Simulation summary

crystal	symmetry	method	result
beta′-AgZn	Pm-3m	PET-OMat-S (machine-learned potential)	volume of the unit cell 32.29 Å³; number of atoms in the cell 2
Ag₂CuTeS₃Cl	Cm	PET-OMat-S+D3(BJ) (machine-learned potential)	volume of the unit cell (Z = 2) 358.5 Å³
Ba₂AsF	R-3m	r2SCAN+rVV10	volume of the unit cell (hexagonal axes, Z = 3) 348.8 Å³
AlGaSSe2	Cc	r²SCAN	volume of the unit cell (Z = 4) 550.1 Å³; volume per atom 27.50 Å³
tungsten carbide	Pmma	PBE	volume of the unit cell 54.48 Å³; number of formula units Z 2
NiFePd₂Co₆	Amm2	r²SCAN	volume of the unit cell (Z = 2) 236.5 Å³; volume per atom 11.82 Å³
K4Na2PAs	P-6m2	r2SCANh	volume of the unit cell 249.2 Å³; number of formula units Z 1; volume per atom 31.15 Å³
stannite-type SnCdCu₂Te₄	-	r²SCAN	volume of the unit cell 484.2 Å³; number of formula units Z 2; volume per atom 30.26 Å³